Computed values

- HgCd3Se4 (space group I-42m): LDA unit cell volume 442.9 Å³, number of atoms in the cell 16
- Bi5Y3Se12 (space group Pm): r²SCAN unit-cell volume (Z = 1) 604.2 Å³
- Pt3RuSr8 (space group Pm-3m): HSE06 unit cell volume (Z = 1) 402.6 Å³
- Ag7Co (space group Fmmm): BEEF-vdW conventional cell volume (32 atoms) 570.7 Å³
- GeSi2 (space group I-4m2): PET-MAD-S 1.6 (machine-learned potential) cell volume V 251.7 Å³, number of atoms in the cell 12
- ScGaN2 (space group P4/mmm): WC unit cell volume 41.96 Å³, number of atoms in the cell 4
- Ga2SbF (space group R-3m): PBE volume of the conventional unit cell (hexagonal axes) 230.4 Å³, number of atoms in the cell 12
- lead(II) metavanadate (space group C2/m): PET-OMat-S (machine-learned potential) unit cell volume (Z = 2) 301.5 Å³
- SnTiSr2O6 (space group P4/mmm): SCAN conventional cell volume (Z = 1) 126.7 Å³, volume per atom 12.67 Å³
- niobium hemicarbide (space group P-3m1): revTPSS unit-cell volume 42.26 Å³, number of atoms in the cell 3
- GaAu3Mg3Sb (space group R3m): MACE-MPA-0 (machine-learned potential) unit cell volume (hexagonal axes) 501.4 Å³, number of atoms in the cell 24
- Ag2RbPS4 (space group I-42m): PET-OMat-S (machine-learned potential) conventional cell volume 384.0 Å³, number of atoms in the cell 16